DFT results

[r2SCAN and r2SCAN+rVV10] monoclinic S3 Se2 Sr6 Te1 (C2/m): largest ωLO among the polar modes = 264 cm⁻¹
[DFT (PBEsol)] hexagonal Bi2 Zn1 (P6/mmm): average DOS within approximately ±0.2 eV of the Fermi level = 0.494 states/eV per atom